First-principles data

Mo3RbSe3 in P6_3/m, (10-10) face by the study of adsorption in HSE06+D4 (starting from r2SCAN's structures) (remark: at this coverage) -> hydrogen adsorption energy E$_{ads}$ at the HSE06-D4 level 0.98 eV, HSE06-D4 adsorption energy of OH 0.65 eV, hydrogen adsorption energy minus OH adsorption energy from HSE06 with the D4 dispersion correction 0.33 eV
rhombohedral Zr$_3$N(11$\bar{2}$3) slab in R$\bar{3}$c by the study of adsorption in HSE06+D4 (starting from r2SCAN's structures) -> hydrogen adsorption energy E$_{ads}$ at the HSE06-D4 level -1.68 eV, chlorine adsorption energy E$_{ads}$ at the HSE06-D4 level -3.58 eV, HSE06-D4 adsorption energy of H relative to that of Cl 1.90 eV
monoclinic MgZn$_3$O$_4$(010) slab in Cm by the study of adsorption in HSE06+D4 (starting from r2SCAN's structures) (remark: at this coverage) -> hydrogen adsorption energy E$_{ads}$ at the HSE06-D4 level 0.564 eV